DFT results

Ba2Pt intermetallic in P-3m1; r²SCAN+rVV10; energy above hull: 0.0 meV/atom; cohesive energy: 4.19 eV/atom; states at Fermi level: 0.44 per eV per atom; unenhanced Sommerfeld coefficient: 3.12 mJ/(mol K²); density: 5.83 g/cm³; formation energy with spin-orbit coupling: -0.617 eV/atom
Ca4Pd2Au3 in P-3m1; r²SCAN; energy above hull: 113 meV/atom; cohesive energy: 3.67 eV/atom; states at Fermi level: 0.36 per eV per atom; unenhanced Sommerfeld coefficient: 7.56 mJ/(mol K²); density: 8.08 g/cm³; formation energy with spin-orbit coupling: -0.693 eV/atom